Crystal & Space group & System & Functional & Remark & Result \\
\hline
LiCaGe2 & Pnma & - & r2SCAN & - & second-order elastic constant C44 31.0 GPa; second-order elastic constant C55 33.3 GPa; second-order elastic constant C66 41.1 GPa \\
Er2Y5Pd2Te2 & Imm2 & - & r2SCAN & - & shortest Er–Pd bond length 2.81 Å; shortest Y–Pd bond length 2.90 Å; shortest Y–Te bond length 3.13 Å; shortest Er–Te bond length 3.18 Å \\
c-indium oxide & - & vacancy–Ti complex (VIn–TiIn) & HSE06 & the host may rearrange around Ti_In–v_In(+2); the host may rearrange around v_In(+1) & pair binding energy (energy released on pairing) for (Ti_In-Va_In)[+2] from Ti_In[+1] + Va_In[+1] 0.28 eV \\
C7H7MnN7O & Cc & - & r2SCAN+rVV10 & - & 2p-projected electron count per N site in the occupied bands 3.3; centroid of the occupied N 2p PDOS (E_VBM = 0) -5.46 eV; 1s-projected electron count per H site in the occupied bands 0.6; centroid of the occupied H 1s PDOS (E_VBM = 0) -6.57 eV \\
Mg2SnSe4 & I-42m & - & HSE06 & - & lowest zone-center optical phonon frequency (negative if imaginary) 68.16 1/cm \\
Rb2NaMoF6 & Fm-3m & (100) surface, ending in half a plane of Rb over F & r2SCAN+U & - & atom-projected moment m of the Mo atoms closest to the surface 1.71 Bohr magnetons \\
YFeAl5 & P4/mmm & - & r2SCAN & - & imaginary dielectric function ε_2 (interband only) at 0.5 eV 65; imaginary dielectric function ε_2 (interband only) at 0.75 eV 43; imaginary dielectric function ε_2 (interband only) at 1 eV 36; imaginary dielectric function ε_2 (interband only) at 1.25 eV 31; imaginary dielectric function ε_2 (interband only) at 1.5 eV 28; imaginary dielectric function ε_2 (interband only) at 2 eV 22 \\
Li4RhOsO6 & C2 & - & r2SCAN & - & conduction-band effective mass 3.50 m_e \\
CaPd4ZnSb2 & R-3m & - & r2SCAN & - & CIE L* 78; color coordinate a* -1; CIELAB b* 10; chroma (C*_ab) 10 \\
CsRbCa2Sb2 & P4mm & - & HSE06 & doubtful & hole conductivity effective mass (directional harmonic mean) 2.243 m_e \\
Hf2W3CN4 & P3m1 & - & r2SCAN & - & ρ_ph(300 K) in the ab plane 38.70 μΩ cm; phonon-limited resistivity along the c axis at 300 K 336.9 μΩ cm; λ_ep 0.602; 300 K electron mean free path 3.576 nm \\
Yb6IrO12 & R-3 & - & HSE06 & - & theoretical minimum vertical gap between the valence and conduction bands 1.84 eV \\
Y8NSe3S3 & R-3m & - & r2SCAN & - & electronic DOS at the Fermi energy 0.31 per eV per atom \\
MnZrO3 & R-3 & - & r2SCAN+U & - & V/N 12 Å³ per atom \\
Zr6RhTe2 & P-62m & - & r2SCAN & - & V_zz at the Rh nucleus 15.2 ×10²¹ V/m²; quadrupole asymmetry parameter for rhodium 0.00; V_zz at the Te nucleus -6.95 ×10²¹ V/m²; quadrupole asymmetry parameter for tellurium 0.00 \\
Ge(110)/InGaAs2(112) [zincblende (110)] stack, fit 3 & - & - & r2SCAN+rVV10 with dielectric-dependent hybrid r2SCAN band edges & not checked against measurements & barrier height for holes going from Ge to InGaAs2 0.41 eV; barrier height for electrons going from InGaAs2 to Ge 0.43 eV \\